Simulation summary

C15H19NO2 [P-1] by r2SCAN+rVV10 => hole mass 11° off the (010) normal 5.8 m_e, hole mass 6° off [101] 16 m_e
Cl4 Cs2 O2 Re1 [I4/mmm] by r2SCAN+rVV10 => electron effective mass for density of states calculations 11 m_e, 300 K effective density of conduction-band states NC 9.5e+20 per cm³, spacing of the two lowest conduction bands in the spin channel of the CBM 1.31 eV, effective mass (holes) 5.3 m_e, hole density-of-states effective mass 4.9 m_e, effective density of states at the valence band edge at 300 K 2.7e+20 per cm³
NbPdB [Cmcm] by r²SCAN => free-carrier plasma frequency 4.39 eV, RMS Fermi velocity 4.43 ×10⁵ m/s, electrical resistivity times electron MFP 12.5 ×10⁻¹⁶ Ω m², minimum unscreened plasma frequency 2.86 eV, plasma frequency along the direction where it is highest 5.08 eV, best-axis ρλ 9.74 ×10⁻¹⁶ Ω m²
Ta5Tc3 [P4/mmm] by r²SCAN => Ta 5d projected DOS at the Fermi level (states/eV per Ta atom) 0.25, Tc 4d projected DOS at the Fermi level (states/eV per Tc atom) 0.16
Bi1 F2 Sr2 [I4/mmm] by r2SCAN+rVV10 => smallest principal plasma frequency ħω_p 0.04 eV, ratio of the second-largest to the largest principal plasma energy 1, solar absorptivity of a planar surface 42 %, light transmittance τv of a layer of thickness 10 nm under daylight illumination 97 %, plasmonic quality factor −ε1/ε2 at 633 nm 1.89, power reflection coefficient at 633 nm 67 %
Ca1 Mg5 P4 [P-3m1] by PBEsol, with HSE06's band energies => momentum scattering time of holes 20 fs, μp ∥ c (uniaxial crystal) 180 cm2/V·s, mobility of holes along the most favourable axis, computed using full matrix elements 180 cm2/V·s, p-type Seebeck coefficient magnitude predicted by that model for 10¹⁸ carriers/cm³ 380 μV/K, valence-band DOS mass m*_DOS based on HSE06 band energies 0.61 m_e, μe ⊥ c (tetragonal, trigonal or hexagonal) 97 cm2/V·s
interface of Ge0.78125Si0.21875 with Si0.375Ge0.59375Sn0.03125, coherently strained to (001)-oriented Si0.5Ge0.5 by HSE06 + spin-orbit coupling => ΔEc (second layer relative to the first layer) -0.084 eV, ΔEv (first layer relative to the second layer) 0.083 eV, computed bandgap of the first layer 0.832 eV, computed bandgap of the second layer 0.831 eV
Zr10IrSb5 [I422] by r²SCAN => Fermi-level density of states 0.70 per eV per atom